Calculated properties

crystal  space group  case  method  remark  result
orthorhombic MnFeP  Pnma  -  DFT (r2SCAN)  -  elastic constant (C44) 138 GPa; elastic constant (C55) 117 GPa; elastic constant (C66) 106 GPa
tetragonal Ca₂FeO₄  I4/mmm  -  r2SCAN+U  -  states at the Fermi level 0.086 per eV per atom
CaHfCl6  P-31c  -  r2SCAN+rVV10  -  bulk modulus 14 GPa
tetragonal Ca₂NiCd₃Ga₄  P4̄m2  at the lattice parameters of Ca₂NiAu₃Ga₄  DFT (r2SCAN)  doubtful  density of states within about 0.2 eV of the Fermi level 0.473 states/eV per atom